Calculations on triclinic C6H10Cu4I4N8S2 (P-1) with r2SCAN+rVV10 yield a number of electrons in occupied 3d states per Cu atom of 9.8, a Cu 3d-band center vs. VBM (occupied states) of -1.46 eV, a number of electrons in occupied 2p states per C atom of 2.6, a C 2p-band center vs. VBM (occupied states) of -6.95 eV, a number of electrons in occupied 2p states per N atom of 2.7 and a N 2p-band center vs. VBM (occupied states) of -6.31 eV.